Simulation summary

Nb5Mn4Ru (P4/mmm) / r2SCAN / conventional cell volume (10 atoms) 145.2 Å³
AuNO2F6 (P2/m) / PBEsol+D3(BJ) / volume of the unit cell 126.0 Å³ / number of formula units Z 1
indium gallium oxide (InGaO2) (R-3m) / HSE06 / unit cell volume (hexagonal axes) 151.2 Å³ / number of formula units Z 3
RuMo3CN (C2) / r2SCAN / unit cell volume (Z = 2) 144.3 Å³ / volume per atom 12.02 Å³
titanium tungsten cobalt silicide (TiWCo2Si4) (P2/m) / PET-OMat-S (machine-learned potential) / unit cell volume 105.6 Å³ / number of formula units Z 1 / volume per atom 13.20 Å³
tungsten rhenium telluride (WReTe2) (Pm) / r2SCAN+rVV10 / cell volume 323.0 Å³ / number of formula units Z 3
AlAgSiSe4 (I-4) / MACE-MPA-0 (machine-learned potential) / cell volume (Z = 2) 368.1 Å³
magnesium tin oxide (MgSnO2) (Imma) / PET-OMat-S (machine-learned potential) / volume of the conventional unit cell (Z = 4) 279.6 Å³ / volume per atom 17.48 Å³
V2W2S5Te3 (Pm) / r2SCAN+D3(BJ) / unit-cell volume (12 atoms) 248.8 Å³
C5H12ClNO (P2_1/c) / r2SCAN+rVV10 / unit cell volume 640.8 Å³ / number of formula units Z 4
hafnium platinum nickel silicide (HfPtNi2Si4) (Pm) / PBEsol / unit cell volume (Z = 1) 114.2 Å³
intermetallic Pd4NiCu3 (P4/mmm) / r2SCAN / cell volume 105.3 Å³ / number of formula units Z 1